With r²SCAN, we obtain for BaSr3Mg8 [R3m, No. 160] a volume of 32.1 Å³ per atom. With r²SCAN, we obtain for CaGa6Al2 [Immm, No. 71] a volume of 19.5 Å³ per atom.